At the r²SCAN+rVV10 level, intermetallic YPt7Al2 (I4/mmm) shows a cell volume V (20 atoms) of 328.6 Å³.

According to DFT (PBEsol), intermetallic AcTh2 (I4/mmm) has a unit cell volume (Z = 2) of 200.5 Å³.

At the r²SCAN+rVV10 level, strontium bismuth manganese selenide (Sr2BiMnSe5) (Cmc21) shows a unit cell volume (Z = 4) of 976.3 Å³ and a volume per atom of 27.12 Å³.

At the DFT (PBEsol) level, BaHg2Si2Te7 (Pc) shows a cell volume of 794.7 Å³ and a number of formula units Z of 2.

At the r²SCAN+SOC level, intermetallic YPtAg2 (I4/mmm) shows a cell volume of 150.5 Å³ and a number of atoms in the cell of 8.

According to r²SCAN+rVV10, WMoTe2Se2 (P-3m1) has a unit-cell volume (12 atoms) of 276.4 Å³ and a volume per atom of 23.03 Å³.

According to r2SCAN meta-GGA, Li2SiSe3 (Cmc21) has a cell volume (Z = 4) of 553.2 Å³.

At the DFT (PBEsol) level, 18H-SiC (P3m1) shows a cell volume V (Z = 18) of 374.0 Å³.